First-principles data

Task: estimate the r2SCAN+rVV10 result for orthorhombic SrSnO₃(010) with a cubic YP(100) overlayer.
Answer: smallest cross-interface atomic separation 2.37 Å and dipole-induced potential shift at the interface 0.694 eV

Task: estimate the r2SCAN+rVV10 result for P63/mmc Ta4AlC3(0001) on Pmn21 Cu2MgSiS4(010).
Answer: smallest cross-interface atomic separation 2.49 Å and dipole-induced potential shift at the interface 0.56 eV

Task: estimate the r2SCAN+rVV10 result for tetragonal MgAs₄(100) with a hexagonal YGa₂(101̄1) overlayer, coincidence cell 2.
Answer: smallest cross-interface atomic separation 2.40 Å and dipole-induced potential shift at the interface -0.0944 eV

Task: estimate the r2SCAN+rVV10 result for cubic LaAlO₃(110) with a hexagonal Be(0001) overlayer, coincidence cell 2.
Answer: smallest cross-interface atomic separation 1.59 Å and dipole-induced potential shift at the interface 2.29 eV

Task: estimate the r2SCAN+rVV10 result for tetragonal Ba₂ZnN₂(001) with a B2 NdHg(100) overlayer.
Answer: smallest cross-interface atomic separation 2.26 Å

Q: What does r2SCAN+rVV10 give for trigonal GeO₂(101̄0) with a trigonal Sc₂C(0001) overlayer?
A: The smallest cross-interface atomic separation is 2.18 Å.

Task: estimate the r2SCAN+rVV10 result for P63/mmc PtSn(10-11) on P4/nbm BaAl2Te4(100).
Answer: smallest cross-interface atomic separation 2.50 Å and dipole-induced potential shift at the interface 0.56 eV

Q: What does r2SCAN+rVV10 give for trigonal Te(101̄0) with a CsCl-type HoMg(110) overlayer?
A: The smallest cross-interface atomic separation is 2.71 Å and the dipole-induced potential shift at the interface is -0.94 eV.

Task: estimate the r2SCAN+rVV10 result for P-6m2 MoP(10-11) on I41md NbP(001).
Answer: smallest cross-interface atomic separation 2.44 Å

Task: estimate the r2SCAN+rVV10 result for cubic Mg₂Si(111) with a TiAl3-type NbGa₃(001) overlayer.
Answer: smallest cross-interface atomic separation 2.53 Å and dipole-induced potential shift at the interface 1.51 eV

Q: What does r2SCAN+rVV10 give for monoclinic Sc₂Si₂O₇(010) with a cubic AuZn(100) overlayer?
A: The smallest cross-interface atomic separation is 1.98 Å and the dipole-induced potential shift at the interface is 1.81 eV.

Task: estimate the r2SCAN+rVV10 result for hexagonal InGaO₃(101̄0) with a tetragonal TaP(101) overlayer.
Answer: smallest cross-interface atomic separation 1.92 Å and dipole-induced potential shift at the interface 0.21 eV

Q: What does r2SCAN+rVV10 give for Fm-3m Ca(110) on Fd-3m MgSc2S4(110)?
A: The smallest cross-interface atomic separation is 2.69 Å and the dipole-induced potential shift at the interface is -1.28 eV.

Task: estimate the r2SCAN+rVV10 result for Pm-3m Sr3SnO(111) on R-3m YOF(0001).
Answer: smallest cross-interface atomic separation 2.40 Å and dipole-induced potential shift at the interface 0.89 eV

Q: What does r2SCAN+rVV10 give for tetragonal BaTiO₃(210) with a hexagonal LaCu₂(101̄0) overlayer, coincidence cell 2?
A: The smallest cross-interface atomic separation is 2.44 Å and the dipole-induced potential shift at the interface is -0.268 eV.

Task: estimate the r2SCAN+rVV10 result for SiO₂(101) (I4̄2d) with a cubic LaB₆(111) overlayer.
Answer: smallest cross-interface atomic separation 1.50 Å and dipole-induced potential shift at the interface -1.61 eV

Task: estimate the r2SCAN+rVV10 result for Pm-3m NiAl(110) on I-42m Cu2CdSnTe4(001).
Answer: smallest cross-interface atomic separation 2.44 Å and dipole-induced potential shift at the interface 0.16 eV

Task: estimate the r2SCAN+rVV10 result for Im-3m Na(110) on I41/amd ThCl4(101).
Answer: smallest cross-interface atomic separation 2.80 Å and dipole-induced potential shift at the interface -0.994 eV

Q: What does r2SCAN+rVV10 give for C2/m NiPS3(001) on Fd-3m Si(111)?
A: The smallest cross-interface atomic separation is 2.28 Å.

Q: What does r2SCAN+rVV10 give for monoclinic YTaO₄(010) with a fcc Cu(111) overlayer?
A: The smallest cross-interface atomic separation is 2.12 Å and the dipole-induced potential shift at the interface is 0.93 eV.

Task: estimate the r2SCAN+rVV10 result for Fm-3m Th(110) on Fd-3m ZnFe2O4(110).
Answer: smallest cross-interface atomic separation 2.17 Å and dipole-induced potential shift at the interface -2.00 eV

Q: What does r2SCAN+rVV10 give for cubic perovskite RbCaF₃(100) with a cubic HfN(100) overlayer?
A: The smallest cross-interface atomic separation is 2.34 Å and the dipole-induced potential shift at the interface is 2.84 eV.

Q: What does r2SCAN+rVV10 give for tetragonal Bi₂O₂Se(103) with a face-centered cubic Au(111) overlayer?
A: The smallest cross-interface atomic separation is 2.39 Å.

Task: estimate the r2SCAN+rVV10 result for hexagonal CaAgAs(101̄0) with a NiAs-type RhTe(101̄1) overlayer.
Answer: smallest cross-interface atomic separation 2.43 Å